DFT results

| compound | symmetry | theory | antiferromagnetic ordering temperature [K] | magnetic transition temperature (MFA) [K] | Curie–Weiss θ [K] | total magnon bandwidth W_mag [meV] | spin-wave velocity along the fastest direction [km s⁻¹] | slowest magnon speed [km s⁻¹] |
|---|---|---|---|---|---|---|---|---|
| AgCrTiS4 | I212121 | r²SCAN | 60 | 115 | 65 | 38 | 4.5 | 2.3 |